Within PBE0@PBE, BaPbSn2O6 in P4/mmm, No. 123 is found to have a calculated lowest direct band-gap energy E_dir of 3.784 eV.